Simulation summary

Within r²SCAN, monoclinic La2MoCrC3 (Cm, #8) is found to have a density of states at the Fermi level of 0.52 per eV per atom.